DFT results

Q: What does vdW-DF2 give for NaGeCl3 in R3c?
A: The conventional cell volume (hexagonal axes) is 834.5 Å³ and the number of atoms in the cell is 30.